Computed values

Crystal & Space group & Case & Theory & Result \\
\hline
rhombohedral Ba4IrO6 & R-3c & - & HSE06 & computed min. direct gap 1.56 eV \\
trigonal NaLiPuCl6 & P-31c & - & r2SCAN+rVV10 & computed min. direct gap 1.17 eV; computed band gap with SOC 1.05 eV \\
SrAlF6 & Fm-3m & - & r2SCAN & real dielectric function ε_1(633 nm) 1.3; ε_2 at 633 nm 0.03 \\
rocksalt lead selenide & Fm-3m & point defect As_Se, in the growth that favours it most & r2SCAN+rVV10 with HSE06 band edges & formation energy with the Fermi level at midgap 0.16 eV \\